Q: What does r2SCAN with HSE06 band edges give for niobium substituting for zirconium in wadeite (K2ZrSi3O9)?
A: The no. of unpaired electrons for defect charge +1 is 0.00, the no. of unpaired electrons for defect charge 0 is 1 and the no. of unpaired electrons for defect charge -1 is 2.

Q: What does DFT (r2SCAN) give for Rb3AsF6 (R3, no. 146)?
A: The EFG Vzz (As) is -13.4 ×10²¹ V/m², the EFG asymmetry parameter η at the As site is 0.00, the abs(CQ) for As is 101 MHz and the As NQR frequency ν_NQR (highest line) is 50.4 MHz.

Q: What does DFT (r2SCAN) give for ScIr2SiB (I4mm)?
A: The per-atom electron population of the occupied Sc(3d) states is 1.8, the DOS-weighted average of E − EF over occupied Sc 3d states is -2.71 eV, the per-atom electron population of the occupied Ir(5d) states is 8.0, the DOS-weighted average of E − EF over occupied Ir 5d states is -3.89 eV, the per-atom electron population of the occupied Si(3p) states is 2.8 and the DOS-weighted average of E − EF over occupied Si 3p states is -4.90 eV.

Q: What does PET-MAD-S 1.6+D3(BJ) (machine-learned potential) give for HgZn5S6 (P3m1, no. 156)?
A: The lowest zone-center optical phonon frequency (negative if imaginary) is 21.37 cm^-1, the orientation-averaged phonon thermal conductivity at room temperature is 3.089 W/m-K, the lattice contribution to the thermal conductivity normal to the c axis at room temperature is 4.268 W/m-K, the κL,c(300 K) is 0.731 W/m-K and the mean κ_lat of the monoisotopic crystal at room temperature is 3.260 W/m-K.

Task: estimate the HSE12 result for a (010) slab of Hg2Zn2STe3 (Cm, no. 8) (6.5 Å film).
Answer: VBM depth below vacuum 6.1 eV

Q: What does DFT (r2SCAN) give for Hf2ZrGa4 (I4/mmm)?
A: The average volume of hafnium atoms by Bader partitioning is 15.7 Å3, the average volume of zirconium atoms by Bader partitioning is 17.2 Å3 and the average volume of gallium atoms by Bader partitioning is 19.9 Å3.

Task: estimate the r2SCAN + spin-orbit coupling result for MnAuTe4 (C2/m).
Answer: Mn orbital moment for magnetization along the b axis 0.033 μ_B

Task: estimate the DFT (r2SCAN) result for ZrSnO4 (Cmmm) (at 300 K).
Answer: lattice thermal conductivity κL in the a direction 24 W/m-K, b-axis lattice thermal conductivity 26 W/m-K and lattice thermal conductivity along [001] 39 W/m-K

Task: estimate the r2SCAN+rVV10 with HSE06 band edges result for the F-43m ZnSe(110)/Cmc21 Ge2ON2(110) heterointerface.
Answer: valence band offset of ZnSe with respect to Ge2ON2 1.10 eV and conduction band offset of ZnSe with respect to Ge2ON2 -1.02 eV

Q: What does DFT (r2SCAN) give for SrSc2S4 (Cmcm)?
A: The mean atoms-in-molecules (AIM) charge on Sr is 1.54 e, the mean atoms-in-molecules (AIM) charge on Sc is 1.89 e and the mean atoms-in-molecules (AIM) charge on S is -1.33 e.

Q: What does DFT (r2SCAN) give for YNiCu2Ga4 (R-3m, no. 166)?
A: The mean atomic volume is 16 Å3/atom.

Q: What does r2SCAN+U give for MgCrV(PO4)2F2 (P-1, no. 2)?
A: The B/G is 1.70, the speed of longitudinal sound waves is 7.42 km s⁻¹, the shear sound velocity is 4.26 km s⁻¹, the mean sound speed is 4.73 km s⁻¹, the Debye temperature is 622 K and the κL,min is 1.7 W/m-K.